First-principles data

InBiO2 (P6_3/mmc) by PET-OMat-S+D3(BJ) (machine-learned potential) -> unit cell volume (8 atoms) 152.4 Å³, volume per atom 19.05 Å³
Sc2InN (C2/m) by r2SCAN -> unit cell volume (8 atoms) 136.9 Å³
Cs3Bi2I6Cl3 (P-3m1) by revPBE+D3 -> unit cell volume 598.4 Å³, number of formula units Z 1
RbPb2F5 (Immm) by r2SCAN+rVV10 -> unit cell volume (Z = 2) 291.8 Å³
MoTa2VO8 (Cm) by PBE -> unit cell volume 317.5 Å³, number of formula units Z 2, volume per atom 13.23 Å³
AgBiTe2 (R-3m) by r2SCAN+rVV10 -> unit cell volume (hexagonal axes) 348.4 Å³, number of formula units Z 3, volume per atom 29.03 Å³
TaRhSn (P-62m) by r2SCAN+rVV10 -> unit cell volume (9 atoms) 153.7 Å³
ZnTe (P63/mmc) by LDA+SOC -> unit cell volume 89.29 Å³, number of formula units Z 2
SrSiN2 (I-42d) by r2SCAN -> unit cell volume 210.1 Å³, number of atoms in the cell 16
NiPdSi (P4/nmm) by r2SCAN -> unit cell volume (Z = 2) 82.52 Å³
Ba2LaN2Cl (Pc) by r2SCAN+rVV10 -> unit cell volume (Z = 2) 286.4 Å³
Ga3Al4P4As3 (R3m) by PBE -> unit cell volume (hexagonal axes) 924.1 Å³, number of formula units Z 3
Ti2Mn4SnGe (P4/mmm) by PBEsol -> unit cell volume 104.1 Å³, number of formula units Z 1
Ba15Zr4Ti12SnO48 (Cm) by HSEsol -> unit cell volume (Z = 2) 2075 Å³
WMoRuNi (Pmm2) by HSE06 -> unit cell volume (Z = 1) 54.87 Å³, volume per atom 13.72 Å³
La4GeAsTe2 (P2/m) by r2SCAN -> unit cell volume (Z = 1) 259.6 Å³
C14H11FN2OS (P-1) by r2SCAN+rVV10 -> unit cell volume 628.8 Å³, number of formula units Z 2
La2Cu5Ge3 (P4mm) by r2SCAN -> unit cell volume 178.6 Å³, number of formula units Z 1
La4Ge2Sb (I-42d) by r2SCAN -> unit cell volume 860.7 Å³, number of atoms in the cell 28, volume per atom 30.74 Å³
BeZnSeTe (R3m) by WC -> unit cell volume (hexagonal axes, 12 atoms) 266.4 Å³
RuCo2PdNi4 (Pmmm) by PBEsol -> unit cell volume 90.72 Å³, number of atoms in the cell 8
lacroixite (NaAl(PO4)F) by r2SCAN -> unit cell volume (32 atoms) 327.7 Å³
HfNiRu2B (P4/mmm) by r2SCAN -> unit cell volume (5 atoms) 65.10 Å³
CrP4 (C2/c) by rev-vdW-DF2 -> unit cell volume 297.8 Å³, number of formula units Z 4
Ni9AuBi2 (P4/mmm) by PBEsol -> unit cell volume 155.3 Å³, number of atoms in the cell 12, volume per atom 12.95 Å³
CuReO4 (Cc) by r2SCAN -> unit cell volume 406.3 Å³, number of atoms in the cell 24
Fe7Co4Mn3 (P4/mmm) by PBE -> unit cell volume (14 atoms) 159.8 Å³
Pb2Hg4Se3S3 (P1) by BEEF-vdW (remark: doubtful: it relaxed to a cell whose proportions differ from the given one's by over 8%) -> unit cell volume 390.6 Å³, number of atoms in the cell 12
L12 NbCo3 (Pm-3m) by PBEsol -> unit cell volume 46.00 Å³, number of formula units Z 1
CsRbCa2Bi2 (P4mm) by TPSS -> unit cell volume 270.8 Å³, number of atoms in the cell 6
rock salt ScSe by PBE -> unit cell volume (8 atoms) 164.6 Å³
C15 HfCr2 by MS2 -> unit cell volume (Z = 8) 346.9 Å³, volume per atom 14.45 Å³